DFT results

With DFT-HSE06, we obtain for the Sn_Ta defect in a-O71.43Ta28.57 (avg. over sites) (remark: this method failed its lab check; a learned potential made the glass) an ε(−3/−1) − E_v of 3.98 eV and an E_c − ε(−3/−1) of 0.90 eV. Calculations on Ti2VAu in P4/mmm with rSCAN yield a computed E_gap of 0.0 eV. Calculations on V5MoAl2 in I4/mmm with DFT-r2SCAN yield a magnetic moment of 0.0 μB/atom. With DFT-r2SCAN, we obtain for As3 Ir4 La2 Sn1 in #115 an interband contribution to ε_2 at 0.5 eV of 27, an interband contribution to ε_2 at 0.75 eV of 24, an interband contribution to ε_2 at 1 eV of 25, an interband contribution to ε_2 at 1.25 eV of 22, an interband contribution to ε_2 at 1.5 eV of 19 and an interband contribution to ε_2 at 2 eV of 15. Calculations on Cu1 Ge3 Pt4 Sr2 in #115 with DFT-r2SCAN yield a second-order elastic constant C11 of 156 GPa, a second-order elastic constant C12 of 72.2 GPa, a second-order elastic constant C13 of 108 GPa, a second-order elastic constant C33 of 154 GPa, a second-order elastic constant C44 of 37.5 GPa and a second-order elastic constant C66 of 5.9 GPa. Calculations on cubic HgF2 with r2SCAN, corrected for spin-orbit coupling yield a computed E_gap of 1.1 eV. With DFT-r2SCAN, we obtain for interstitial W diffusion in ordered Si0.5Ge0.5 in #216 (ordered zinc-blende, charge state 0) (remark: At the highest saddle the closed shell isn't the lowest electronic state; If the spin changes on the way, to 2 unpaired electrons, the barrier in r2SCAN could be as low as 2.16 eV; If the spin changes on the way, to 2 unpaired electrons, the barrier in HSE06 could be as low as 2.18 eV; If the spin changes on the way, to 4 unpaired electrons, the barrier in r2SCAN in the smaller cell could be as low as 2.20 eV) a migration barrier in all three dimensions of 2.58 eV. Calculations on YAuGeS3 in Pnma with DFT-r2SCAN yield a vibrational free energy at 50 K of 30 meV atom⁻¹, a vibrational free energy at 100 K of 25 meV atom⁻¹, a vibrational free energy at 200 K of 3 meV atom⁻¹, a vibrational free energy at 298 K of -30 meV atom⁻¹, a vibrational free energy at 600 K of -173 meV atom⁻¹ and a vibrational free energy at 1000 K of -423 meV atom⁻¹. With vdW-DF3-opt1, we obtain for CuPt-ordered InAlP2 in R3m (+1% uniaxial strain along [0001]) a computed E_g^dir of 1.400 eV. Experimentally, Al0.5In0.5P (alloy, F-43m) has a smallest direct gap of 2.61 eV (film, 6e+17 carriers per cm³, p-type cladding layer in laser structure, photoreflectance). With DFT-HSE06, we obtain for PdPt3S8 in R-3m a computed band gap of the monolayer of 1.99 eV. With PBEsol+SOC, we obtain for Ba3IrO6 in C2/m (remark: not the ground state) a maximum spin magnetic moment on a single atom of 1.173 μB and a largest magnitude of the atomic orbital moment μ_L of 0.110 μB. Calculations on AuPd2CuSn2 in P3m1 with DFT-r2SCAN yield a theoretical density of 11.56 g/cc, an avg. NN distance r_NN of 2.722 angstrom, an a of 4.530 angstrom, a lattice parameter c of 5.746 angstrom and an average nearest-neighbor distance at the 11-coordinate Cu site of 2.900 angstrom. Calculations on Ba2Ag3Ga5 in Ibam with DFT-r2SCAN yield a density of states at the Fermi level of 0.43 per eV per atom. With r2SCAN shifted to the HSE06 gap, we obtain for La2UN4 in Pbam a real part of the refractive index for E ∥ a at 589 nm of 2.98, a refractive index n_b at 589 nm of 3.02 and a refractive index for 589 nm light polarised parallel to the c-axis of 3.04. Calculations on In1 La2 Ru2 in #15 with DFT-r2SCAN yield a computed E_gap of 0.0 eV. With TM, we obtain for Ga3 Ni1 Pd1 Pt1 Zr3 in #189 a computed E_gap of 0.0 eV. With DFT-HSE06, we obtain for F6 Ge1 Zr1 in #13 a computed E_gap of 5.8 eV. Calculations on Ba1 N1 Sn1 Sr2 in #123 with DFT-HSE06 yield a computed E_gap of 0.0 eV. With r2SCAN+U, we obtain for Cs1 O6 Pu1 U1 in #74 a zz component of the Cs electric-field-gradient tensor in its principal axis system of -0.24 ×10²¹ V/m², a (V_xx − V_yy)/V_zz at the Cs site of 0.68, a magnitude of e²qQ/h at the Cs site of 0.020 MHz and a highest Cs NQR frequency of 0.004 MHz. Calculations on Sr2NiPd3As4 in P-4m2 with DFT-r2SCAN yield an intraband plasma frequency of 3.96 eV, a r.m.s. Fermi speed of 4.66 ×10⁵ m/s, a product of electrical resistivity ρ and carrier mean free path λ of 17.1 ×10⁻¹⁶ Ω m², a lowest Drude plasma frequency of 1.64 eV, a maximum plasma frequency of 4.71 eV and a ρ_0λ along the best axis of 12.3 ×10⁻¹⁶ Ω m². With DFT-r2SCAN, we obtain for B8 AlAs an electron-phonon resistivity at 300 K of 39 μΩ·cm. Calculations on C7H14NNaO9P2 in #2 with DFT-HSE06 yield a computed E_gap of 4.5 eV. Calculations on P63/mmc Ti2AlC(0001) on P42/mnm MoO2(100), fit 2 with r2SCAN+rVV10 yield a W_sep of 4.77 J m⁻², a minimum interfacial distance of 1.96 angstrom and a contact potential across the interface of -1.47 eV. Calculations on Fe5 Ni1 Pt6 in #65 with EAM (force field) (remark: without LO-TO splitting) yield a maximum zone-center phonon frequency (no LO-TO splitting) of 235 cm⁻¹.